DFT-r2SCAN predicts that LaRh2Ge2 (I4/mmm) has an Eliashberg coupling constant λ of 0.30, a partial λ of the lowest three phonon branches relative to λ_tot of 32 %, a superconducting transition temperature of 0.00 K, a Tc^aniso of 0.00 K, a renormalized Sommerfeld coefficient γ0(1 + λep) of 6.6 mJ/(K² mol of formula units) and a Fermi-level density of states g(EF) summed over spin of 0.43 per eV per atom.

PBEsol with spin–orbit coupling predicts that Pt₃In₇ (Im-3m, cubic) has an Eliashberg coupling constant λ of 0.25, a partial λ of the lowest three phonon branches relative to λ_tot of 9 %, a superconducting transition temperature of 0.00 K, a Tc^aniso of 0.00 K, a renormalized Sommerfeld coefficient γ0(1 + λep) of 6.8 mJ/(K² mol of formula units) and a Fermi-level density of states g(EF) summed over spin of 0.23 per eV per atom.